Compound; Symmetry; System; Functional; Calculated signed energy gap Eg including SOC (negative for overlapping bands) [eV]
thallium indium diselenide; #160; temperature: 600, doping: 19; r2SCAN's bands with HSE06's correction to the gap (with spin-orbit coupling); 0.67
Na2PdH6; #225; temperature: 300, doping: 20; r2SCAN's bands with HSE06's correction to the gap (with spin-orbit coupling); 3.83